Calculated properties

La$_8$CoNiRh$_2$ (#65) was studied in DFT-r2SCAN, where its unsigned quadrupole coupling constant (QCC) of Ni equals 25.4 MHz, its Ni NQR frequency ν$_{NQR}$ (highest line) equals 13.4 MHz, its main component V$_{zz}$ of the EFG tensor at Rh equals -10.4 ×10²¹ V/m² and its η$_Q$(Rh) equals 0.37. Within DFT-r2SCAN, LiMoO$_2$(PO$_4$) (#14) is found to have an unsigned quadrupole coupling constant (QCC) of Mo of 4.85 MHz, a Mo NQR frequency ν$_{NQR}$ (highest line) of 1.29 MHz, a main component V$_{zz}$ of the EFG tensor at P of 1.70 ×10²¹ V/m² and a η$_Q$(P) of 0.79. Sc$_2$Hf$_2$C$_3$ (#12) was studied in DFT-r2SCAN, where its unsigned quadrupole coupling constant (QCC) of Hf equals 2335 MHz and its Hf NQR frequency ν$_{NQR}$ (highest line) equals 500 MHz. BaCaNiF7 (P21/c) was studied in r2SCAN+U, where its unsigned quadrupole coupling constant (QCC) of Ca equals 2.93 MHz, its Ca NQR frequency ν$_{NQR}$ (highest line) equals 0.625 MHz, its main component V$_{zz}$ of the EFG tensor at Ni equals -19.6 ×10²¹ V/m², its η$_Q$(Ni) equals 0.31, its unsigned quadrupole coupling constant (QCC) of Ni equals 76.8 MHz and its Ni NQR frequency ν$_{NQR}$ (highest line) equals 39.0 MHz.